Task: estimate the r²SCAN result for Cu₂Ge₃O₈ [C2/m] (remark: not the ground state).
Answer: conventional cell volume (26 atoms) 267.8 Å³ and volume per atom 10.30 Å³

Task: estimate the r²SCAN result for silver sodium nitrite [Fdd2].
Answer: conventional cell volume (64 atoms) 878.7 Å³ and volume per atom 13.73 Å³

Task: estimate the r²SCAN result for CoRhSi₄ [I4₁/amd].
Answer: conventional cell volume 327.4 Å³ and number of atoms in the cell 24

Task: estimate the GFN1-xTB (tight binding) result for In₆NP₅ [C222].
Answer: conventional cell volume (24 atoms) 598.3 Å³ and volume per atom 24.93 Å³

Task: estimate the MACE-MPA-0 (machine-learned potential) result for silicon carbide [P4₂/mnm].
Answer: conventional cell volume (8 atoms) 88.27 Å³

Task: estimate the r²SCAN result for CsF₇Mo [Pa3̄].
Answer: conventional cell volume 1194 Å³ and number of atoms in the cell 72

Q: What does SevenNet-l3i5 (machine-learned potential) give for F₆Ge₂Pb [C2/m] (remark: doubtful: it relaxed to a cell whose proportions differ from the given one's by over 8%)?
A: The conventional cell volume is 328.0 Å³, the number of formula units Z is 2 and the volume per atom is 18.22 Å³.

Q: What does PET-OMAD-S (machine-learned potential) give for GeSn [Imm2]?
A: The conventional cell volume (12 atoms) is 342.8 Å³.

Q: What does r²SCAN+rVV10 give for BABF [P6₃/m]?
A: The conventional cell volume is 190.4 Å³, the number of atoms in the cell is 16 and the volume per atom is 11.90 Å³.

Task: estimate the GGA-PBEsol result for tin(II) sulfide [P4/nmm].
Answer: conventional cell volume (Z = 2) 94.59 Å³ and volume per atom 23.65 Å³

Task: estimate the r²SCAN result for GaIn₃P₃Sb [Cm].
Answer: conventional cell volume 422.4 Å³, number of formula units Z 2 and volume per atom 26.40 Å³

Q: What does r²SCAN+rVV10 give for Br₆CsGaZr [P3̄1c]?
A: The conventional cell volume (Z = 2) is 725.2 Å³.

Q: What does r²SCAN give for AuBi₂LuO₄ [P4/mmm]?
A: The conventional cell volume (8 atoms) is 131.6 Å³.

Q: What does r²SCAN give for Mn2Co8Ru10B [R-3m]?
A: The conventional cell volume (hexagonal axes) is 786.9 Å³ and the number of atoms in the cell is 63.

Task: estimate the MEAM (force field) result for δ-Al₃Ni₂.
Answer: conventional cell volume 69.90 Å³, number of atoms in the cell 5 and volume per atom 13.98 Å³

Q: What does r²SCAN give for HgLiMn₂ [Fm3̄m]?
A: The conventional cell volume is 266.2 Å³, the number of formula units Z is 4 and the volume per atom is 16.64 Å³.

Task: estimate the r²SCAN result for Ba3SrHf4O12 [Im-3m].
Answer: conventional cell volume 576.8 Å³ and number of atoms in the cell 40

Q: What does r²SCAN+rVV10 give for NbSe₄Zr [P2/m]?
A: The conventional cell volume (Z = 1) is 141.7 Å³ and the volume per atom is 23.62 Å³.

Task: estimate the TM result for AgAlMo₃Ru₃ [Pmm2].
Answer: conventional cell volume (8 atoms) 118.6 Å³

Task: estimate the SCAN+rVV10 result for MoW₅ [P3̄m1].
Answer: conventional cell volume 93.55 Å³ and number of atoms in the cell 6

Task: estimate the MACE-MPA-0 (machine-learned potential) result for SrPd3CuAg [P63/mmc].
Answer: conventional cell volume 231.2 Å³ and number of formula units Z 2

Q: What does GGA-PBE give for HfN₂Ti [P4/mmm]?
A: The conventional cell volume is 43.06 Å³ and the number of formula units Z is 1.

Q: What does GGA-PBEsol give for AgAl₆ [C2/m]?
A: The conventional cell volume (14 atoms) is 227.8 Å³ and the volume per atom is 16.27 Å³.

Task: estimate the r²SCAN result for C₂Ge₃Si₃Ta₂ [R3m].
Answer: conventional cell volume (hexagonal axes) 492.4 Å³, number of formula units Z 3 and volume per atom 16.41 Å³